DFT-PBE run on GaAl₃N₄ (gallium aluminum nitride) (P4̄3m) finished: cell volume = 87.37 Å³, number of atoms in the cell = 8
rVV10 run on BiIn₂ScTe₆ (bismuth indium scandium telluride) (Cm) finished: unit cell volume (Z = 2) = 667.3 Å³
rVV10 run on C4H6Se4 (P21/c) finished: volume of the unit cell = 370.2 Å³, number of formula units Z = 2, volume per atom = 13.22 Å³
DFT (r2SCAN) run on Ca-Hf-Ta-Ir compound CaHfTaIr₂ (I4̄m2) finished: volume of the conventional unit cell = 211.8 Å³, number of atoms in the cell = 10